Calculated properties

Compound & Symmetry & Method & Remark & Ratio of the best direction's lattice thermal conductivity to the worst's at 300 K by the Boltzmann equation in r2SCAN+U & Lattice thermal conductivity in its worst direction at 300 K by the Boltzmann equation in r2SCAN+U [W/(m K)] & Mean lattice thermal conductivity at 300 K by the Boltzmann equation in r2SCAN+U [W/(m K)] \\
\hline
PbCu₂WO₆ & Cmcm & Boltzmann equation in r2SCAN+U & without scattering by spins & 3.24 & 1.39 & 2.79 \\